Computed values

r2SCAN+rVV10 gives amorphous Hf0.62La0.38OxNy (N/(N+O) = 0.47) (remark: a learned potential made the glass) a high-frequency dielectric constant ε∞ of 5.60 and a static permittivity εs of 26.1.
DFT (r2SCAN) predicts that Ga5Zn2Sr in Immm has a plasma energy ħω_p of 4.97 eV, a root-mean-square Fermi velocity of 9.06 ×10⁵ m/s, a resistivity–mean free path product (ρλ) of 19.9 ×10⁻¹⁶ Ω m², a minimum plasma frequency of 3.56 eV, a maximum plasma frequency of 6.68 eV and a resistivity × MFP along the best axis of 12.1 ×10⁻¹⁶ Ω m².
r2SCAN+rVV10 gives amorphous Ge15S50Se35 (remark: a learned potential made the glass) a mass density of 3.09 g/cm³.
DFT (r2SCAN) predicts that Sc2TiS4 in C2/m has a calculated Eg^dir of 0.46 eV.
hybrid DFT (HSE06) predicts that TiPb2O4 in Pnma has a calculated Eg^dir of 3.98 eV, a calculated Eg^SOC of 3.27 eV and a calculated lowest direct energy gap with spin–orbit effects of 3.70 eV.
r2SCAN+rVV10 predicts that Bi4GeTe7 in P-3m1 has an in-plane (ab) hole effective mass of 0.19 m₀ and an effective mass of holes in the c direction of 2.0 m₀.
hybrid DFT (HSE06) gives a nearest-neighbor C_As–Li_i pair in cubic gallium arsenide a net spin moment at charge 0 of 0 μB.
hybrid DFT (HSE06) gives a random alloy of Ag1.5Cu0.5CdSiS4 in Pmn21 a calculated VBM–CBM gap of 2.21 eV.
r2SCAN+U predicts that SrZnNiP2O8 in P-1 has an E_f of -2.51 eV per atom.
DFT (r2SCAN) predicts that In2ZnAs2Te (100) in Imm2 has an E_surf of 0.52 J m⁻².
r2SCAN+U gives Sr2Mn(BO3)2 in C2/m a ratio of bulk to shear moduli (K/G) of 2.19, a longitudinal sound velocity vL of 6.22 km/s, a sound velocity vT (shear mode) of 3.32 km/s, a Debye-averaged speed of sound of 3.71 km/s, a θD of 484 K and a κph,min of 1.4 W/mK.
In the lab, La2SiO5 (P21/c) shows a refractive index of 1.855 (at 589 nm, middle principal value). r2SCAN shifted to the HSE06 gap predicts that lanthanum oxyorthosilicate (La2SiO5) in C2/c has a n (λ = 589 nm, E at 18° to a) of 1.83, a refractive index n along [010] at λ = 589 nm of 1.83 and a principal refractive index at 589 nm (axis inclined 13° to c) of 1.86.
r2SCAN+rVV10 predicts that amorphous As29Ge28Te23Se20 (remark: a learned potential made the glass) has a mass density of 4.91 g/cm³.
DFT-PBEsol gives NiMg5 (110) in P4/mmm (6.6 Å film) a work function of 3.70 eV.
hybrid DFT (HSE06) gives Cd(NO3)2·4H2O in Fdd2 a calculated Eg^dir of 5.73 eV and a calculated Eg^SOC of 5.69 eV.
DFT (r2SCAN) predicts that Ru2Eu5O12 in C2/m (remark: without LO-TO splitting) has an ω_max(Γ) of 664 cm-1.